K2Ni3Se4 (space group Fddd)
functional: r²SCAN+rVV10
density: 4.68 g/cm3
energy above the convex hull of competing phases: -34 meV per atom
cohesive energy Ec: 3.78 eV atom⁻¹

Ba2ZnN2 (space group #139)
functional: PBE+D4
formation energy per atom: -0.57 eV atom⁻¹

Tm2Cd5Zn2 (space group #12)
functional: r²SCAN
remark: 4f moments left out
net magnetic moment μ: 0.00 μ_B/atom

Cs3Y2Sb3 (space group Pmmn)
functional: r²SCAN
calculated band gap Eg: 0.93 eV

C15b Laves phase MgCu4Sn
functional: r²SCAN
formation energy per atom: -0.12 eV atom⁻¹

WMoCSi (space group #25)
functional: GGA-PBEsol
density of states N(E) averaged over approximately EF ± 0.2 eV: 0.461 states/eV per atom
average Fermi velocity: 3.984 10⁵ m/s
polycrystalline shear modulus in the Voigt-Reuss-Hill approximation: 111.8 GPa
Hill Young's modulus EH: 294.1 GPa
Drude plasma energy ħω_p averaged over directions: 4.336 eV
ρ0λ averaged over transport directions: 12.67 10⁻¹⁶ Ω m²

Si2P2O (space group #36), (001)-plane biaxial strain: -2%
functional: HSE06
calculated band gap Eg: 2.07 eV

ZnWO2Cl4 (space group #8)
functional: r²SCAN+D4
net magnetic moment μ: 0.00 μ_B/atom